Simulation summary

[DFT (r2SCAN)] In₂SrO₄ (space group #227): rms atomic displacement of strontium per Cartesian direction at 0 K = 0.040 Å, rms atomic displacement of indium per Cartesian direction at 0 K = 0.034 Å, rms atomic displacement of oxygen per Cartesian direction at 0 K = 0.057 Å
[PBEsol with spin–orbit coupling] Ta₂Te₃ (space group #12): superconducting Tc (mu* = 0.10) = 0.67 K, superconducting Tc (mu* = 0.16) = 0.12 K
[r2SCAN+rVV10] C₂₈H₂₆N₄O₁₀S₂ (space group #2): electron effective mass me* along the a direction = 4.5 m₀
[r2SCAN+rVV10 with HSE06 band edges] tetragonal CoPt(101)/hexagonal BeO(101̄0) interface (remark: this method failed a lab check: a barrier's change between two metals on one substrate): electron Schottky barrier = 5.33 eV, hole Schottky barrier = 4.27 eV